Computed values

DFT (r2SCAN) gives CuInZrSeS2 (Cmcm) (remark: elastically unstable) a density of 5.11 g/cm³.
a learned potential gives amorphous Si66Al34 oxynitride with 32% N a density of 2.703 g/cm³, a number density of 80.773 atoms/nm³ and an average cation coordination number of 4.086.
DFT (r2SCAN) predicts that Y2ZnGeO6 (I-42m) has a density of 5.17 g/cm³, an E_compound − E_competing phases of 154 meV per atom and an energy of cohesion of 5.78 eV/atom.
DFT (r2SCAN) gives PtIrO4 (Cmmm, #65) a density of 11.6 g/cm³.